{"formula": "Ag₆InPb", "sg": "P4/mmm", "xc": "LAK", "unit cell volume [Å³]": 171.9, "number of formula units Z": 1, "volume per atom [Å³]": 21.48}